Simulation summary

InTa2S4 in #44 by r²SCAN with spin-orbit coupling => r2SCAN average energy separation of spin-split bands at the Fermi level 144 meV
BaLaPt4Ge4 in #6 by r²SCAN with spin-orbit coupling => r2SCAN average energy separation of spin-split bands at the Fermi level 48 meV